At the DFT (r2SCAN) level, SrCa2Ge4 (Immm, #71) (remark: metallic, and in good metals electrons carry most of the heat) shows a B/G of 1.50, a longitudinal sound velocity v_L of 4.58 km/s, a transverse speed of sound of 2.72 km/s, an average sound velocity of 3.01 km/s, a θ_D of 307 K and a κ_min of 0.65 W m-1 K-1. According to r2SCAN+rVV10, La5Sb3 (P6_3/mcm, #193) (remark: metallic, and in good metals electrons carry most of the heat) has a B/G of 1.82, a longitudinal sound velocity v_L of 3.81 km/s, a transverse speed of sound of 2.15 km/s, an average sound velocity of 2.39 km/s, a θ_D of 222 K and a κ_min of 0.44 W m-1 K-1. According to r2SCAN+rVV10, Bi2MnTe4 (C2/m) has a B/G of 2.23, a longitudinal sound velocity v_L of 2.63 km/s, a transverse speed of sound of 1.39 km/s, an average sound velocity of 1.56 km/s, a θ_D of 146 K and a κ_min of 0.30 W m-1 K-1. At the DFT (r2SCAN) level, Sc6Mg5Sb (Cmmm) (remark: metallic, and in good metals electrons carry most of the heat) shows a B/G of 2.09, a longitudinal sound velocity v_L of 5.40 km/s, a transverse speed of sound of 2.92 km/s, an average sound velocity of 3.26 km/s, a θ_D of 342 K and a κ_min of 0.78 W m-1 K-1. According to DFT (r2SCAN), Ba5Tm8Zn4O21 (I4/m, #87) has a B/G of 2.09, a longitudinal sound velocity v_L of 5.20 km/s, a transverse speed of sound of 2.81 km/s, an average sound velocity of 3.14 km/s, a θ_D of 390 K and a κ_min of 1.1 W m-1 K-1. According to DFT (r2SCAN), CaMgAg2Ga2 (P-3m1, #164) (remark: metallic, and in good metals electrons carry most of the heat) has a B/G of 1.95, a longitudinal sound velocity v_L of 4.23 km/s, a transverse speed of sound of 2.33 km/s, an average sound velocity of 2.60 km/s, a θ_D of 283 K and a κ_min of 0.66 W m-1 K-1. At the DFT (r2SCAN) level, Y6C2PTe3 (C2/m, #12) (remark: metallic, and in good metals electrons carry most of the heat) shows a B/G of 1.48, a longitudinal sound velocity v_L of 5.33 km/s, a transverse speed of sound of 3.18 km/s, an average sound velocity of 3.52 km/s, a θ_D of 365 K and a κ_min of 0.79 W m-1 K-1. According to DFT (r2SCAN), MgScO(BO3) (Pnma, #62) has a B/G of 2.02, a longitudinal sound velocity v_L of 8.50 km/s, a transverse speed of sound of 4.64 km/s, an average sound velocity of 5.17 km/s, a θ_D of 710 K and a κ_min of 2.1 W m-1 K-1.